Simulation summary

At the r²SCAN+rVV10 level, the Mössbauer signal from 119Sn nuclei in AsSe6Sn3 (No. 11) shows a mean isomer shift against CaSnO3 or SnO2 of 2.53 mm/s.
According to r2SCAN meta-GGA, the Mössbauer signal from 119Sn nuclei in Na2Sn4Sr (No. 15) has a mean isomer shift against CaSnO3 or SnO2 of 2.32 mm/s.
At the r2SCAN meta-GGA level, the Mössbauer signal from 119Sn nuclei in Ca2GaRh2Sn3 (No. 8) shows a mean isomer shift against CaSnO3 or SnO2 of 1.83 mm/s.